Simulation summary

compound	symmetry	functional	result
Y3Pt2Ni3	P-62m	PBEsol	cell volume V (Z = 1) 143.4 Å³
ScTaO4	P2/m	rVV10	unit cell volume (6 atoms) 80.32 Å³
Ta3Au	P4/nmm	r2SCAN	cell volume (8 atoms) 142.1 Å³
Nd2InGe2	P4/mbm	r2SCAN	volume of the unit cell 248.1 Å³; number of atoms in the cell 10
Li2CaNiS3	R3m	r2SCAN	cell volume V (hexagonal axes, Z = 3) 354.9 Å³; volume per atom 16.90 Å³
GeSi4	Cm	Tersoff (force field)	unit-cell volume 410.3 Å³; number of formula units Z 4
Zr15PdSi16	C2	r2SCAN	unit cell volume 1121 Å³; number of atoms in the cell 64; volume per atom 17.52 Å³
tetragonal CsPb2Br5	I4/mcm	r2SCAN	unit cell volume 1132 Å³; number of atoms in the cell 32